crystal  symmetry  functional  result
tetragonal Ni₅Co₂Sn  I4/mmm  HSE06  unit cell volume 193.1 Å³; number of atoms in the cell 16
tetragonal CaFeP  P4/nmm  r²SCAN+rVV10  cell volume V (6 atoms) 105.7 Å³; volume per atom 17.61 Å³
6R-PbI₂  R3̄m  r²SCAN+rVV10  volume of the conventional unit cell (hexagonal axes) 383.3 Å³; number of formula units Z 3
trigonal GeSi₅  P3m1  GFN1-xTB (tight binding)  unit cell volume (Z = 1) 133.9 Å³; volume per atom 22.32 Å³
orthorhombic Fr₂Sb₂As  Fmmm  HSE06  cell volume V 1985 Å³; number of formula units Z 8; volume per atom 49.63 Å³
trigonal Ga₆P₅As  P3m1  PBE+D3  conventional cell volume (12 atoms) 256.0 Å³; volume per atom 21.33 Å³
orthorhombic La₂CoC  Immm  r²SCAN  cell volume (Z = 2) 197.9 Å³; volume per atom 24.74 Å³
Sc4ZrLi5  P4/mmm  PBEsol  unit cell volume (Z = 1) 200.4 Å³; volume per atom 20.04 Å³
orthorhombic MgInCrSe₄  Imma  r²SCAN  unit-cell volume (28 atoms) 671.2 Å³; volume per atom 23.97 Å³
tetragonal Hg₂SSe  P4̄m2  PBE  unit-cell volume (4 atoms) 115.9 Å³
cubic PdGa₂  Fm3̄m  r²SCAN  conventional cell volume 207.5 Å³; number of atoms in the cell 12
monoclinic Nb₆Al₂InC₃  Cm  BEEF-vdW  unit cell volume (24 atoms) 362.5 Å³; volume per atom 15.11 Å³